DFT results

Formula  Symmetry  Functional  μ0H_a (r2SCAN, self-consistent) [T]  Hardness parameter κ from self-consistent r2SCAN calculations  Self-consistent r2SCAN energy-product limit [kJ/m³]  μ_0M (r2SCAN) [T]
hexagonal Hf2VMn3  P63/mmc  r2SCAN  38.4  6.52  41  0.45